First-principles data

Compound, Space group, Case, Functional, Result
In3AlSb4, "I-42m, no. 121", "(110) face, terminated by Sb over 2 In and, on the other side, terminated by InAlSb2 over Sb", r²SCAN+rVV10, mean surface excess energy per unit area 0.60 J/m²; azimuthally averaged mean surface stress (tensile > 0) 0.5 N/m
Ca3Y3ScS8, R-3m, "(10-11) surface, ending in half a plane of S over Ca2YSc, 4 S and CaY2 and, on the other side, ending in half a plane of S over CaY2, 4 S and Ca2YSc", DFT-r2SCAN, mean surface excess energy per unit area 1.06 J/m²; azimuthally averaged mean surface stress (tensile > 0) 0.6 N/m
Ba6PdAg, "P-31c, no. 163", "(0001) face, terminated by Ag over 3 Ba and, on the other side, terminated by 3 Ba over Pd", DFT-r2SCAN, mean surface excess energy per unit area 0.36 J/m²; azimuthally averaged mean surface stress (tensile > 0) -0.1 N/m
GdV2Al20, "Fd-3m, no. 227", "(110) face, terminated by 4.5 Al (out of 5 Al) over 2 Al and, on the other side, terminated by 0.5 Al (out of 5 Al) over GdVAl5, 5 Al, 2 Al, VAl, 2 Al, 5 Al, GdVAl5, 5 Al and 2 Al", DFT-r2SCAN, mean surface excess energy per unit area 1.32 J/m²; azimuthally averaged mean surface stress (tensile > 0) 1.3 N/m
ErIrSn, P-62m, "(0001) surface, ending in Er3Ir over Ir2Sn3 and, on the other side, ending in Ir2Sn3 over Er3Ir", DFT-r2SCAN, mean surface excess energy per unit area 1.60 J/m²; azimuthally averaged mean surface stress (tensile > 0) 0.7 N/m
LaAuSn, "P6_3mc, no. 186", "(10-12) face, terminated by half a layer of Au over Sn and 2 La and, on the other side, terminated by half a layer of Au over Sn", DFT-r2SCAN, mean surface excess energy per unit area 0.94 J/m²; azimuthally averaged mean surface stress (tensile > 0) 0.6 N/m
Sr6ZrO8, "Fm-3m, no. 225", "(210) face, terminated by O over 2 Sr (out of Sr2ZrO2) and O and, on the other side, terminated by ZrO2 (out of Sr2ZrO2) over O", DFT-r2SCAN, mean surface excess energy per unit area 1.08 J/m²; energy of occupied surface states above the valence band maximum 0.83 eV; bulk CBM minus lowest unoccupied surface-state energy 1.12 eV; azimuthally averaged mean surface stress (tensile > 0) 0.5 N/m
Cu2AlSe2S, Cc, "(010) surface, ending in CuSe over CuSe and, on the other side, ending in AlSeS over Cu", DFT-r2SCAN, mean surface excess energy per unit area 0.48 J/m²; azimuthally averaged mean surface stress (tensile > 0) 0.3 N/m
La3Mn2Sb3O14, "R-3m, no. 166", "(10-14) face, terminated by half a layer of O over 2 O and LaMn2Sb and, on the other side, terminated by half a layer of O over La2Sb2O6", r²SCAN+U, mean surface excess energy per unit area 1.27 J/m²; bulk CBM minus lowest unoccupied surface-state energy 0.82 eV; azimuthally averaged mean surface stress (tensile > 0) 0.9 N/m
PdGa, P213, "(111) surface, ending in half a plane of Ga over Pd and, on the other side, ending in half a plane of Ga over 3 Pd", DFT-r2SCAN, mean surface excess energy per unit area 1.38 J/m²; azimuthally averaged mean surface stress (tensile > 0) 0.9 N/m